Computed values

SrCaPtAl (space group R3m) by r²SCAN+rVV10 → energy above hull 76 meV/atom, cohesive energy 4.18 eV/atom, states at Fermi level 0.72 per eV per atom, unenhanced Sommerfeld coefficient 6.80 mJ/(mol K²), density 4.65 g/cm³, formation energy with spin-orbit coupling -0.667 eV/atom
La₃Zn₃Ga₈ (space group C2/m) by r2SCAN meta-GGA → energy above hull 84 meV/atom, cohesive energy 3.31 eV/atom, states at Fermi level 0.34 per eV per atom, unenhanced Sommerfeld coefficient 11.3 mJ/(mol K²), density 6.89 g/cm³
MoNiPdPt (space group P4mm) by r2SCAN meta-GGA → energy above hull 71 meV/atom, cohesive energy 5.15 eV/atom, states at Fermi level 0.71 per eV per atom, unenhanced Sommerfeld coefficient 6.68 mJ/(mol K²), density 13.55 g/cm³, formation energy with spin-orbit coupling -0.126 eV/atom
melt-quenched amorphous silicon lanthanum oxynitride (La/(Si+La) = 0.34, N/(N+O) = 0.15) by r²SCAN+rVV10 (remark: a learned potential made the glass) → vibrational entropy at 300 K 2.07 k_B per atom, zero-point energy 88.8 meV/atom
Nd₂Ni₁₂As₇ (space group P-6) by r2SCAN meta-GGA → energy above hull 3 meV/atom, states at Fermi level 0.47 per eV per atom, unenhanced Sommerfeld coefficient 23.5 mJ/(mol K²), density 8.63 g/cm³
NbCo₄Pt (space group F-43m) by r2SCAN meta-GGA → energy above hull 30 meV/atom, cohesive energy 5.38 eV/atom, states at Fermi level 1.03 per eV per atom, unenhanced Sommerfeld coefficient 14.58 mJ/(mol K²), density 11.52 g/cm³, formation energy with spin-orbit coupling -0.205 eV/atom
SnSi₁₁ (space group Pmm2) by GGA-PBEsol → lowest optical phonon at the zone centre (negative if imaginary) 69.83 cm⁻¹, mean linear thermal expansion coefficient at 300 K 2.166 10⁻⁶/K, mean Grüneisen parameter at 300 K 0.352, heat capacity at constant pressure at 300 K 245.3 J/(mol K), entropy at 298.15 K 263.8 J/(mol K)
V₂Ni₈Pt (space group C2/m) by r2SCAN meta-GGA → energy above hull 43 meV/atom, cohesive energy 4.93 eV/atom, states at Fermi level 0.95 per eV per atom, unenhanced Sommerfeld coefficient 24.6 mJ/(mol K²), density 10.26 g/cm³, formation energy with spin-orbit coupling -0.177 eV/atom
Mg₈Ni₂Ir (space group C2/m) by r2SCAN meta-GGA → energy above hull 78 meV/atom, cohesive energy 2.86 eV/atom, states at Fermi level 0.38 per eV per atom, unenhanced Sommerfeld coefficient 9.8 mJ/(mol K²), density 4.46 g/cm³, formation energy with spin-orbit coupling -0.119 eV/atom
ordered HfSn₀.₅Ge₀.₅O₄ (space group Cmmm) by r2SCAN meta-GGA → lowest optical phonon at the zone centre (negative if imaginary) 87.62 cm⁻¹, mean linear thermal expansion coefficient at 300 K 3.459 10⁻⁶/K, mean Grüneisen parameter at 300 K 0.884, heat capacity at constant pressure at 300 K 111.60 J/(mol K), entropy at 298.15 K 105.24 J/(mol K)
ZrRhAs (space group Pnma) by r2SCAN meta-GGA → energy above hull 0.0 meV/atom, cohesive energy 5.83 eV/atom, states at Fermi level 0.07 per eV per atom, unenhanced Sommerfeld coefficient 0.51 mJ/(mol K²), density 9.02 g/cm³
Ca₃LaPd₈ (space group R3m) by r2SCAN meta-GGA → energy above hull 4 meV/atom, cohesive energy 4.33 eV/atom, states at Fermi level 0.62 per eV per atom, unenhanced Sommerfeld coefficient 17.5 mJ/(mol K²), density 8.03 g/cm³